Simulation summary

| Crystal | Space group | Theory | Result |
|---|---|---|---|
| FeCs3O5 | I4/mcm | r2SCAN+U | conventional cell volume (Z = 4) 795.2 Å³; volume per atom 22.09 Å³ |
| Sc3AlAs4S16 | I-4 | DFT (r2SCAN) | conventional cell volume 1251 Å³; number of formula units Z 2; volume per atom 26.06 Å³ |
| Ga | Fmmm | DFT-LDA | conventional cell volume (8 atoms) 143.5 Å³; volume per atom 17.94 Å³ |
| ScFrTe2 | P63/mmc | rVV10 | conventional cell volume (8 atoms) 298.3 Å³ |
| VTi2C2 | C2/m | DFT (r2SCAN) | conventional cell volume 231.2 Å³; number of formula units Z 4 |
| MgTaRu2 | P4/mmm | hybrid DFT (HSE06) | conventional cell volume (Z = 1) 60.80 Å³ |
| NaNbO3 | R3c | DFT (PBE) | conventional cell volume (hexagonal axes, Z = 6) 369.4 Å³; volume per atom 12.31 Å³ |
| Ti2MoCu | Fm-3m | DFT (PBEsol) | conventional cell volume (16 atoms) 232.6 Å³; volume per atom 14.54 Å³ |